Y2BiH3 [C2/m] by DFT (r2SCAN) => m* of holes at 7° from the a-axis 0.17 m₀, hole effective mass at 7° from the c* axis 0.23 m₀, hole eff. mass (b direction) 0.51 m₀